Simulation summary

MnCrMoV (F-43m, cubic)
functional: r2SCAN
interband ε2 (0.5 eV): 35
interband ε2 (0.75 eV): 47
interband ε2 (1 eV): 43
interband ε2 (1.25 eV): 34
interband ε2 (1.5 eV): 28
interband ε2 (2 eV): 32

stannite Cu2HgGeTe4 (I-42m)
functional: r2SCAN+rVV10
interband ε2 (0.5 eV): 4.8
interband ε2 (0.75 eV): 6.0
interband ε2 (1 eV): 9.0
interband ε2 (1.25 eV): 15
interband ε2 (1.5 eV): 10
interband ε2 (2 eV): 8.8

Au2AgLa2 (P4/mbm, tetragonal)
functional: r2SCAN
interband ε2 (3 eV): 6.3
interband ε2 (5 eV): 6.8

Sn2AlCaBa2 (Ibam, orthorhombic)
functional: r2SCAN
interband ε2 (3 eV): 15
interband ε2 (5 eV): 4.2

SnNaSb (P6_3mc, hexagonal)
functional: r2SCAN+rVV10
interband ε2 (0.5 eV): 0.02
interband ε2 (0.75 eV): 0.29
interband ε2 (1 eV): 0.39
interband ε2 (1.25 eV): 0.74
interband ε2 (1.5 eV): 2.5
interband ε2 (2 eV): 11

LaSr4Te5 (I4/mmm, tetragonal)
functional: r2SCAN+rVV10
interband ε2 (3 eV): 2.5
interband ε2 (5 eV): 7.1

ZnCuY (Pnma, orthorhombic)
functional: r2SCAN
interband ε2 (3 eV): 7.5
interband ε2 (5 eV): 5.2

Ru5Ti3P4 (Pm, monoclinic)
functional: r2SCAN
interband ε2 (3 eV): 19
interband ε2 (5 eV): 11

Th2Ga (I4/mcm)
functional: r2SCAN
interband ε2 (3 eV): 9.7
interband ε2 (5 eV): 5.2

GaAgMgSc (F-43m, cubic)
functional: r2SCAN
interband ε2 (0.5 eV): 15
interband ε2 (0.75 eV): 17
interband ε2 (1 eV): 33
interband ε2 (1.25 eV): 34
interband ε2 (1.5 eV): 20
interband ε2 (2 eV): 13

millerite (nickel monosulfide)
functional: r2SCAN
interband ε2 (3 eV): 8.2
interband ε2 (5 eV): 6.1

SrScZn4 (P6/mmm)
functional: r2SCAN
interband ε2 (0.5 eV): 23
interband ε2 (0.75 eV): 25
interband ε2 (1 eV): 27
interband ε2 (1.25 eV): 19
interband ε2 (1.5 eV): 20
interband ε2 (2 eV): 14

Au4Ag2CaGe (R-3m, rhombohedral)
functional: r2SCAN
interband ε2 (0.5 eV): 43
interband ε2 (0.75 eV): 48
interband ε2 (1 eV): 42
interband ε2 (1.25 eV): 45
interband ε2 (1.5 eV): 39
interband ε2 (2 eV): 20

ZrSiSb (P4/nmm)
functional: r2SCAN
interband ε2 (0.5 eV): 15
interband ε2 (0.75 eV): 12
interband ε2 (1 eV): 12
interband ε2 (1.25 eV): 14
interband ε2 (1.5 eV): 16
interband ε2 (2 eV): 15

Zn11PtSc (C2/m, monoclinic)
functional: r2SCAN
interband ε2 (0.5 eV): 108
interband ε2 (0.75 eV): 64
interband ε2 (1 eV): 42
interband ε2 (1.25 eV): 30
interband ε2 (1.5 eV): 25
interband ε2 (2 eV): 18

Zn8AuY3 (R3m, rhombohedral)
functional: r2SCAN
interband ε2 (0.5 eV): 107
interband ε2 (0.75 eV): 72
interband ε2 (1 eV): 59
interband ε2 (1.25 eV): 41
interband ε2 (1.5 eV): 27
interband ε2 (2 eV): 21

Cu5Sb2 (Ibam, orthorhombic)
functional: r2SCAN
interband ε2 (3 eV): 15
interband ε2 (5 eV): 7.1

ZnAu2SrGe (Imm2, orthorhombic)
functional: r2SCAN
interband ε2 (0.5 eV): 10
interband ε2 (0.75 eV): 25
interband ε2 (1 eV): 16
interband ε2 (1.25 eV): 16
interband ε2 (1.5 eV): 25
interband ε2 (2 eV): 26

ZnPt2ScLa (I-4m2, tetragonal)
functional: r2SCAN
interband ε2 (3 eV): 11
interband ε2 (5 eV): 7.1

Mg5La6Sb (Cmmm, orthorhombic)
functional: r2SCAN
interband ε2 (0.5 eV): 43
interband ε2 (0.75 eV): 37
interband ε2 (1 eV): 37
interband ε2 (1.25 eV): 38
interband ε2 (1.5 eV): 30
interband ε2 (2 eV): 18

Eu (Cmme)
functional: r2SCAN
interband ε2 (3 eV): 4.5
interband ε2 (5 eV): 2.4

SrRhCuZn (R3m)
functional: r2SCAN
interband ε2 (3 eV): 7.9
interband ε2 (5 eV): 3.3

praseodymium bismuthide (Fm-3m, cubic)
functional: r2SCAN+rVV10
interband ε2 (0.5 eV): 4.3
interband ε2 (0.75 eV): 13
interband ε2 (1 eV): 17
interband ε2 (1.25 eV): 14
interband ε2 (1.5 eV): 13
interband ε2 (2 eV): 12

Ba2Rh2Ir3B4 (Fmmm)
functional: r2SCAN
interband ε2 (3 eV): 11
interband ε2 (5 eV): 8.8

Al5Rh6Mg (Immm, orthorhombic)
functional: r2SCAN
interband ε2 (3 eV): 12
interband ε2 (5 eV): 4.6

CdGa4Bi4S (R3m)
functional: r2SCAN+rVV10
interband ε2 (0.5 eV): 5.4
interband ε2 (0.75 eV): 6.1
interband ε2 (1 eV): 8.7
interband ε2 (1.25 eV): 12
interband ε2 (1.5 eV): 20
interband ε2 (2 eV): 14

ZnMg7 (I4/mmm, tetragonal)
functional: r2SCAN
interband ε2 (3 eV): 2.4
interband ε2 (5 eV): 0.51

Y2Pt3ZnGa4 (P-4m2)
functional: r2SCAN
interband ε2 (0.5 eV): 91
interband ε2 (0.75 eV): 46
interband ε2 (1 eV): 33
interband ε2 (1.25 eV): 24
interband ε2 (1.5 eV): 19
interband ε2 (2 eV): 12

Bi2GaIn3 (Pmc2_1, orthorhombic)
functional: r2SCAN+rVV10
interband ε2 (3 eV): 14
interband ε2 (5 eV): 3.1

Sn3Gd (Pm-3m, cubic)
functional: r2SCAN
interband ε2 (0.5 eV): 106
interband ε2 (0.75 eV): 45
interband ε2 (1 eV): 44
interband ε2 (1.25 eV): 42
interband ε2 (1.5 eV): 34
interband ε2 (2 eV): 23

Zn4Ag8Sc (I4/mmm, tetragonal)
functional: r2SCAN
interband ε2 (0.5 eV): 96
interband ε2 (0.75 eV): 73
interband ε2 (1 eV): 45
interband ε2 (1.25 eV): 27
interband ε2 (1.5 eV): 21
interband ε2 (2 eV): 14

LaSbOTe2 (P4/nmm, tetragonal)
functional: r2SCAN+rVV10
interband ε2 (0.5 eV): 43
interband ε2 (0.75 eV): 120
interband ε2 (1 eV): 29
interband ε2 (1.25 eV): 17
interband ε2 (1.5 eV): 8.8
interband ε2 (2 eV): 7.2